DFT results

According to BEEF-vdW, RbNa$_{2}$As (space group R-3m, #166) has a unit cell volume (hexagonal axes) of 404.5 Å³ and a number of atoms in the cell of 12.